Compound; Symmetry; Functional; Unit-cell volume [Å³]; Number of formula units Z
SrCaGa; #129; PET-MAD-S 1.6 (machine-learned potential); 203.3; 2